r2SCAN+rVV10 run on SrV2O2F8 in C2/m, #12 finished: magnitude of the V quadrupole coupling constant = 1.90 MHz, highest-frequency V NQR line = 0.379 MHz, EFG Vzz (O) = -1.30 ×10²¹ V/m², EFG asymmetry (O) = 0.47, magnitude of the O quadrupole coupling constant = 0.805 MHz, highest-frequency O NQR line = 0.232 MHz
r2SCAN+U run on NiVO4 in C2/m, #12 finished: magnitude of the V quadrupole coupling constant = 3.91 MHz, highest-frequency V NQR line = 0.828 MHz
r2SCAN+rVV10 run on K2Cu2PuTe4 in C2/m, #12 finished: magnitude of the Cu quadrupole coupling constant = 5.95 MHz, highest-frequency Cu NQR line = 3.31 MHz
r2SCAN run on Hf3NiCu2Al3 in P-62m, #189 finished: magnitude of the Ni quadrupole coupling constant = 13.2 MHz, highest-frequency Ni NQR line = 6.59 MHz, EFG Vzz (Cu) = -4.12 ×10²¹ V/m², EFG asymmetry (Cu) = 0.00, magnitude of the Cu quadrupole coupling constant = 21.9 MHz, highest-frequency Cu NQR line = 11.0 MHz
r2SCAN run on Pd5Zn2Sb in Fmm2, #42 finished: magnitude of the Sb quadrupole coupling constant = 13.4 MHz, highest-frequency Sb NQR line = 3.59 MHz
r2SCAN run on TiPd8Zn2 in C2/m, #12 finished: magnitude of the Zn quadrupole coupling constant = 5.60 MHz, highest-frequency Zn NQR line = 1.64 MHz
r2SCAN+rVV10 run on C10H14B2Cl4N2O4Pt in P-1 finished: magnitude of the B quadrupole coupling constant = 2.90 MHz, highest-frequency B NQR line = 1.47 MHz
r2SCAN+rVV10 run on MgZnSe2 in Pnma, #62 finished: magnitude of the Zn quadrupole coupling constant = 6.68 MHz, highest-frequency Zn NQR line = 1.81 MHz
r2SCAN run on Ra4La2RuSbO12 in R-3m, #166 finished: magnitude of the Ru quadrupole coupling constant = 1.77 MHz, highest-frequency Ru NQR line = 0.517 MHz, EFG Vzz (Sb) = -0.161 ×10²¹ V/m², EFG asymmetry (Sb) = 0.19, magnitude of the Sb quadrupole coupling constant = 2.12 MHz, highest-frequency Sb NQR line = 0.631 MHz
r2SCAN+rVV10 run on Sr3BiAs in Pmmn, #59 finished: magnitude of the As quadrupole coupling constant = 16.8 MHz, highest-frequency As NQR line = 9.60 MHz
r2SCAN run on Sc2Co3Zn in P6_3/mmc, #194 finished: magnitude of the Co quadrupole coupling constant = 9.79 MHz, highest-frequency Co NQR line = 2.09 MHz, EFG Vzz (Zn) = -5.26 ×10²¹ V/m², EFG asymmetry (Zn) = 0.00, magnitude of the Zn quadrupole coupling constant = 15.5 MHz, highest-frequency Zn NQR line = 4.65 MHz
r2SCAN+rVV10 run on C14H18Cl2N2O2 in P-1 finished: magnitude of the N quadrupole coupling constant = 1.30 MHz, highest-frequency N NQR line = 1.05 MHz, EFG Vzz (Cl) = -2.51 ×10²¹ V/m², EFG asymmetry (Cl) = 0.82, magnitude of the Cl quadrupole coupling constant = 4.96 MHz, highest-frequency Cl NQR line = 2.74 MHz
r2SCAN run on ScMgAg in Pnma, #62 finished: magnitude of the Mg quadrupole coupling constant = 4.90 MHz, highest-frequency Mg NQR line = 1.41 MHz, EFG Vzz (Ag) = 8.50 ×10²¹ V/m², EFG asymmetry (Ag) = 0.90
r2SCAN+rVV10 run on KMgInI4 in P2_1/m, #11 finished: magnitude of the Mg quadrupole coupling constant = 1.39 MHz, highest-frequency Mg NQR line = 0.400 MHz, EFG Vzz (In) = 3.49 ×10²¹ V/m², EFG asymmetry (In) = 0.40, magnitude of the In quadrupole coupling constant = 65.1 MHz, highest-frequency In NQR line = 10.7 MHz
r2SCAN+U+rVV10 run on RbMnSeCl6 in P1, #1 finished: magnitude of the Mn quadrupole coupling constant = 16.1 MHz, highest-frequency Mn NQR line = 4.68 MHz, EFG Vzz (Se) = -107 ×10²¹ V/m², EFG asymmetry (Se) = 0.07
r2SCAN run on SrMgAl2 in Cmcm, #63 finished: magnitude of the Mg quadrupole coupling constant = 0.276 MHz, highest-frequency Mg NQR line = 0.076 MHz, EFG Vzz (Al) = -1.14 ×10²¹ V/m², EFG asymmetry (Al) = 0.31, magnitude of the Al quadrupole coupling constant = 4.06 MHz, highest-frequency Al NQR line = 1.20 MHz
r2SCAN run on Sc6BiAs2Se3 in C2/m, #12 finished: magnitude of the As quadrupole coupling constant = 4.58 MHz, highest-frequency As NQR line = 2.60 MHz
r2SCAN+rVV10 run on Cs2K3CuAs2 in P63/mmc finished: magnitude of the Cu quadrupole coupling constant = 45.8 MHz, highest-frequency Cu NQR line = 22.9 MHz, EFG Vzz (As) = -0.39 ×10²¹ V/m², EFG asymmetry (As) = 0.00, magnitude of the As quadrupole coupling constant = 2.93 MHz, highest-frequency As NQR line = 1.46 MHz
r2SCAN+rVV10 run on CdGa2I2Br2 in C2/m finished: magnitude of the Br quadrupole coupling constant = 87.7 MHz, highest-frequency Br NQR line = 43.9 MHz
r2SCAN run on SrCa4La in P4/mmm, #123 finished: magnitude of the La quadrupole coupling constant = 10.1 MHz, highest-frequency La NQR line = 2.16 MHz
r2SCAN run on Sc2MgTiN in P4/mmm, #123 finished: magnitude of the Mg quadrupole coupling constant = 0.729 MHz, highest-frequency Mg NQR line = 0.219 MHz, EFG Vzz (Ti) = -9.52 ×10²¹ V/m², EFG asymmetry (Ti) = 0.00, magnitude of the Ti quadrupole coupling constant = 56.9 MHz, highest-frequency Ti NQR line = 12.2 MHz
r2SCAN run on CaZnGe2O6 in C2/c, #15 finished: magnitude of the Zn quadrupole coupling constant = 26.7 MHz, highest-frequency Zn NQR line = 8.00 MHz, EFG Vzz (Ge) = -6.19 ×10²¹ V/m², EFG asymmetry (Ge) = 0.26, magnitude of the Ge quadrupole coupling constant = 29.4 MHz, highest-frequency Ge NQR line = 4.86 MHz
r2SCAN run on Zn2In2Ga3 in C2/m, #12 finished: magnitude of the In quadrupole coupling constant = 129 MHz, highest-frequency In NQR line = 20.9 MHz
r2SCAN run on lithium strontium germanate (Li2SrGeO4) in P3_121, #152 finished: magnitude of the Sr quadrupole coupling constant = 45.9 MHz, highest-frequency Sr NQR line = 7.05 MHz, EFG Vzz (Ge) = 3.09 ×10²¹ V/m², EFG asymmetry (Ge) = 0.50, magnitude of the Ge quadrupole coupling constant = 14.6 MHz, highest-frequency Ge NQR line = 2.39 MHz